[rev-vdW-DF2] GeSe (germanium selenide) (P63mc): unit cell volume (4 atoms) = 114.2 Å³
[DFT-r2SCAN] Sc2S3 (R-3c): conventional cell volume (hexagonal axes, Z = 6) = 635.4 Å³
[N12] Al3GaN2P2 (Cmm2): cell volume V = 231.2 Å³, number of formula units Z = 2
[DFT-PBEsol] Cd1 Cl6 P1 Tl1 (P312): volume of the unit cell (9 atoms) = 254.9 Å³, volume per atom = 28.33 Å³